Q: What does DFT-r2SCAN give for Ti8In4CN3 in P-3m1?
A: The (ρλ)_max (worst transport axis) is 59.6 ×10⁻¹⁶ Ω m².

Task: estimate the DFT-r2SCAN result for hexagonal MoRhIr6 in #187.
Answer: (ρλ)_max (worst transport axis) 8.15 ×10⁻¹⁶ Ω m²

Q: What does DFT-r2SCAN give for orthorhombic V3W2Mo3 in #71?
A: The (ρλ)_max (worst transport axis) is 10.5 ×10⁻¹⁶ Ω m².

Task: estimate the DFT-r2SCAN result for Ag7Ga2 in P-31m.
Answer: (ρλ)_max (worst transport axis) 11.1 ×10⁻¹⁶ Ω m²

Task: estimate the DFT-r2SCAN result for orthorhombic CoIr5 in #65.
Answer: (ρλ)_max (worst transport axis) 10.0 ×10⁻¹⁶ Ω m²

Q: What does DFT-r2SCAN give for rhombohedral MgAu2Zn4 in #166?
A: The (ρλ)_max (worst transport axis) is 15.8 ×10⁻¹⁶ Ω m².

Q: What does DFT-r2SCAN give for Mg2ZnIn in I4/mmm?
A: The (ρλ)_max (worst transport axis) is 8.67 ×10⁻¹⁶ Ω m².

Task: estimate the DFT-r2SCAN result for Ti4GePN2 in P-6m2.
Answer: (ρλ)_max (worst transport axis) 30.8 ×10⁻¹⁶ Ω m²

Task: estimate the DFT-r2SCAN result for monoclinic LaNiGa in #14.
Answer: (ρλ)_max (worst transport axis) 40.6 ×10⁻¹⁶ Ω m²

Q: What does DFT-r2SCAN give for tetragonal Mg4Ag3In in #123?
A: The (ρλ)_max (worst transport axis) is 12.7 ×10⁻¹⁶ Ω m².

Task: estimate the DFT-r2SCAN result for tetragonal CrRh9Ir2 in #123.
Answer: (ρλ)_max (worst transport axis) 7.14 ×10⁻¹⁶ Ω m² and degree of spin polarization of the current 34 %

Q: What does DFT-r2SCAN give for Ni3Sn-type La3Al in P63/mmc?
A: The (ρλ)_max (worst transport axis) is 21.0 ×10⁻¹⁶ Ω m².

Task: estimate the DFT-r2SCAN result for hexagonal GdV6Sn6 in #191.
Answer: (ρλ)_max (worst transport axis) 36.9 ×10⁻¹⁶ Ω m² and degree of spin polarization of the current 6 %

Q: What does DFT-r2SCAN give for ReAl6 in Cmcm?
A: The (ρλ)_max (worst transport axis) is 49.1 ×10⁻¹⁶ Ω m².

Q: What does DFT-r2SCAN give for tetragonal RaNb5O8 in #83?
A: The (ρλ)_max (worst transport axis) is 47.1 ×10⁻¹⁶ Ω m².

Task: estimate the DFT-r2SCAN result for Ta5Rh in C2/m.
Answer: (ρλ)_max (worst transport axis) 14.4 ×10⁻¹⁶ Ω m²

Task: estimate the DFT-r2SCAN result for triclinic La13Al2 in #2.
Answer: (ρλ)_max (worst transport axis) 42.5 ×10⁻¹⁶ Ω m² and degree of spin polarization of the current 2 %

Q: What does DFT-r2SCAN give for monoclinic Y4Pt2In5 in #10?
A: The (ρλ)_max (worst transport axis) is 29.9 ×10⁻¹⁶ Ω m².

Task: estimate the r2SCAN+rVV10 result for CaLa2Y3Te6 in C2/m.
Answer: (ρλ)_max (worst transport axis) 34.1 ×10⁻¹⁶ Ω m²

Task: estimate the DFT-r2SCAN result for orthorhombic Ba2MgAg in #38.
Answer: (ρλ)_max (worst transport axis) 36.4 ×10⁻¹⁶ Ω m² and degree of spin polarization of the current -11 %

Task: estimate the DFT-r2SCAN result for orthorhombic Zr3NiP2 in #62.
Answer: (ρλ)_max (worst transport axis) 42.5 ×10⁻¹⁶ Ω m²

Task: estimate the DFT-r2SCAN result for tetragonal TiTaIn2 in #123.
Answer: (ρλ)_max (worst transport axis) 30.6 ×10⁻¹⁶ Ω m²

Q: What does r2SCAN+U give for monoclinic MnFeO4 in #13?
A: The (ρλ)_max (worst transport axis) is 87.6 ×10⁻¹⁶ Ω m² and the degree of spin polarization of the current is 100 %.

Task: estimate the DFT-r2SCAN result for NdRh3Si2 in Imma.
Answer: (ρλ)_max (worst transport axis) 53.7 ×10⁻¹⁶ Ω m²

Task: estimate the DFT-r2SCAN result for orthorhombic Sc3NiIr2 in #65.
Answer: (ρλ)_max (worst transport axis) 23.5 ×10⁻¹⁶ Ω m²

Task: estimate the DFT-r2SCAN result for tetragonal Nb2FeAu in #123.
Answer: (ρλ)_max (worst transport axis) 14.0 ×10⁻¹⁶ Ω m²

Task: estimate the DFT-r2SCAN result for orthorhombic LaPd6Au6 in #71.
Answer: (ρλ)_max (worst transport axis) 19.4 ×10⁻¹⁶ Ω m²

Q: What does DFT-r2SCAN give for tetragonal YbNi4As2 in #136?
A: The (ρλ)_max (worst transport axis) is 15.4 ×10⁻¹⁶ Ω m².

Q: What does DFT-r2SCAN give for rhombohedral Ta2V3Ga in #166?
A: The (ρλ)_max (worst transport axis) is 11.7 ×10⁻¹⁶ Ω m².

Task: estimate the DFT-r2SCAN result for hexagonal LaZrPd4Al2 in #187.
Answer: (ρλ)_max (worst transport axis) 31.3 ×10⁻¹⁶ Ω m²

Q: What does DFT-r2SCAN give for tetragonal CaAg8In4 in #139?
A: The (ρλ)_max (worst transport axis) is 19.3 ×10⁻¹⁶ Ω m².

Q: What does DFT-r2SCAN give for TlEuMnS3 in P21/m?
A: The (ρλ)_max (worst transport axis) is 646 ×10⁻¹⁶ Ω m².